DFT results

According to HSE06, Sc2HfIn (P4/mmm) has a D(E) averaged from about 0.2 eV below to about 0.2 eV above EF of 0.766 states/eV per atom, a mean Fermi velocity ⟨vF⟩ of 3.889 10⁵ m/s, a G_Hill of 46.80 GPa, a Young's modulus (Voigt–Reuss–Hill average) of 117.0 GPa, an elastic constant C11 of 146.6 GPa and an elastic constant C12 of 21.46 GPa.